Calculated properties

## NaLiNb2O6 [R3, No. 146]
DFT-PBEsol results
cell volume (hexagonal axes): 339.5 Å³
number of atoms in the cell: 30

## B2 FeAl
DFT-PBEsol results
cell volume (Z = 1): 23.03 Å³